With HSE06, we obtain for a gallium-on-germanium substitution in wurtzite-stannite HgCu2GeS4 (Pmn21) (1 in 4) a theoretical energy gap between occupied and unoccupied states of 0.000 eV.
Calculations on Mn2AsTe2 (R-3m) with r2SCAN+rVV10 yield a magnetization M of 1.44 Bohr magnetons per atom.
With PBEsol, we obtain for Ga3PdPt2LaCa2 (Amm2) a theoretical density of 8.565 g/cm^3, an average nearest-neighbour interatomic distance of 2.765 angstrom, an a of 4.112 angstrom, a lattice parameter b of 12.36 angstrom and a length of lattice vector c of 7.054 angstrom.
Calculations on BiMg2AlO6 (R3) with HSE06 yield a theoretical smallest direct gap of 3.15 eV, a theoretical Eg (with SOC) of 3.08 eV and a theoretical lowest direct energy gap with spin–orbit effects of 3.17 eV.
With HSE06, we obtain for PdTeO3 (P21/m) a theoretical Eg of 2.05 eV.
With r2SCAN, we obtain for Ti4WAl3 (P4/mmm) an average net Bader charge per Ti atom of 0.99 e, an average net Bader charge per W atom of -1.95 e and an average net Bader charge per Al atom of -0.67 e.
With r2SCAN, we obtain for a (010)-oriented surface of double perovskite CaSr2TeO6 (terminated by O over O and SrO, from the bulk band edges) a surface IP of 6.76 eV.
Calculations on Cr3WP6O24 (P1) with r2SCAN+U yield a me* of 19.00 mₑ.
Calculations on a-Ge43Te24Se33 with r2SCAN (remark: a learned potential made the glass) yield a static dielectric constant ε0 of 23.126.
With r2SCAN, we obtain for IrCr2C (R3m) a nearest-neighbour Cr–C distance of 1.93 angstrom and a nearest-neighbour Cr–Ir distance of 2.63 angstrom.
With r2SCAN+U, we obtain for Ac2ZnMnO6 (C2/m) an E_above_hull of 0.0 meV atom⁻¹, a theoretical density of 9.03 g/cm^3 and a formation energy E_f calculated with spin–orbit coupling (SOC) of -2.909 eV/atom.
Calculations on amorphous 89HfO2·11SiO2 with r2SCAN+rVV10 (remark: a learned potential made the glass) yield a density (d) of 8.794 g/cm^3, a modulus of elasticity of 146.527 GPa, a mean cation coordination number of 6.185, a mean bond distance of 2.074 angstrom and an E_form of -3.644 eV/atom.
With r2SCAN, we obtain for CdMgSi2As4 (I-4) (at 300 K) a frequency ω at which the normalized cumulative κL reaches 50% of 34 cm-1 and a frequency ω at which the normalized cumulative κL reaches 90% of 108 cm-1.
Calculations on V2FeSe4 (Cm) (at 300 K) with r2SCAN yield a cutoff frequency for 50% of the phonon heat transport in 100 nm grains of 63 cm-1 and a cutoff frequency for 90% of the phonon heat transport in 100 nm grains of 151 cm-1.
Calculations on PrRbSiTe4 (P21/m) with r2SCAN+rVV10 yield a b-axis hole effective mass of 0.24 mₑ, a hole effective mass at 7° from the a axis of 2.4 mₑ and a valence-band hole effective mass at an angle of 7° to the reciprocal axis c* of 2.5 mₑ.
Calculations on a neutral sulfur-site vacancy in SnHgAg2S4 (I-42m) (S-rich) with r2SCAN+rVV10 yield a ΔEf of 1.31 eV.